Within PBEsol+DMFT at 600 K with a fixed double counting, ZrNiBi (F-43m) is found to have a magnetic-ion PDOS normalized to the total DOS at the poorer DMFT gap edge (0 when the gap is absent or determined by a wide band) of 0.00 % and an electronic heat capacity coefficient by DMFT of 4.8 mJ/(mol K²).
Within PBEsol+DMFT at 600 K with a fixed double counting, MnCoAl5 (Cmcm) (double counting: fixed, bands: pbesol, kelvin: 600) is found to have a magnetic-ion PDOS normalized to the total DOS at the poorer DMFT gap edge (0 when the gap is absent or determined by a wide band) of 0.00 % and an electronic heat capacity coefficient by DMFT of 12.74 mJ/(mol K²).
TiAsTe (Immm) was studied in PBEsol+DMFT at 600 K with a fixed double counting, where its magnetic-ion PDOS normalized to the total DOS at the poorer DMFT gap edge (0 when the gap is absent or determined by a wide band) equals 0.00 % and its electronic heat capacity coefficient by DMFT equals 0.924 mJ/(mol K²).
Within r2SCAN+DMFT at 600 K with a fixed double counting, VTe2 (C2/m) (double counting: fixed, bands: r2scan, kelvin: 600) is found to have a magnetic-ion PDOS normalized to the total DOS at the poorer DMFT gap edge (0 when the gap is absent or determined by a wide band) of 0.00 % and an electronic heat capacity coefficient by DMFT of 19.8 mJ/(mol K²).
As measured, CaFe2As2 (I4/mmm) has a Sommerfeld coefficient of 5.4 mJ/(mol K²) (single crystal, relaxation calorimetry). CaFe2As2 (I4/mmm) was studied in PBEsol+DMFT at 600 K with a fixed double counting, where its magnetic-ion PDOS normalized to the total DOS at the poorer DMFT gap edge (0 when the gap is absent or determined by a wide band) equals 0.00 % and its electronic heat capacity coefficient by DMFT equals 35.5 mJ/(mol K²).
Within PBEsol+DMFT at 600 K with a fixed double counting, V2CrFe3Si2 (Pn-3m) (double counting: fixed, bands: pbesol, kelvin: 600) is found to have a magnetic-ion PDOS normalized to the total DOS at the poorer DMFT gap edge (0 when the gap is absent or determined by a wide band) of 0.00 % and an electronic heat capacity coefficient by DMFT of 12.0 mJ/(mol K²).
Ti3CBi (Cmcm) was studied in PBEsol+DMFT at 600 K with a fixed double counting, where its magnetic-ion PDOS normalized to the total DOS at the poorer DMFT gap edge (0 when the gap is absent or determined by a wide band) equals 0.00 % and its electronic heat capacity coefficient by DMFT equals 9.0 mJ/(mol K²).
CoPt2 (Immm) (double counting: fixed, bands: pbesol, kelvin: 600) was studied in PBEsol+DMFT at 600 K with a fixed double counting, where its magnetic-ion PDOS normalized to the total DOS at the poorer DMFT gap edge (0 when the gap is absent or determined by a wide band) equals 0.00 % and its electronic heat capacity coefficient by DMFT equals 44.4 mJ/(mol K²).